Within PET-OMAD-S (machine-learned potential), TiCu2Al (Fm-3m) is found to have a unit cell volume of 211.4 Å³ and a number of atoms in the cell of 16. Within PBE+U, Na3Mn2O4 (Fddd) is found to have a conventional cell volume of 1046 Å³ and a number of atoms in the cell of 72. Fe2OI4 (C2/m) was studied in r²SCAN+rVV10, where its cell volume V equals 492.0 Å³, its number of atoms in the cell equals 14 and its volume per atom equals 35.14 Å³. Within MACE-MPA-0 (machine-learned potential), Zr3NiSi4 (Pm) is found to have a unit-cell volume of 131.5 Å³ and a number of atoms in the cell of 8. CaHfZrIr2 (I-4m2) was studied in HSE12s, where its unit cell volume equals 221.3 Å³ and its number of atoms in the cell equals 10. Within DFT-r2SCAN, CsRb2Pb2F7 (C2/m) is found to have a unit cell volume (Z = 2) of 547.2 Å³. Within DFT-PBEsol, TaTiSi (I4/mmm) is found to have a unit cell volume of 183.4 Å³, a number of atoms in the cell of 12 and a volume per atom of 15.29 Å³. Within DFT-r2SCAN, AgGaSTe (I212121) is found to have a unit cell volume of 411.0 Å³, a number of formula units Z of 4 and a volume per atom of 25.69 Å³.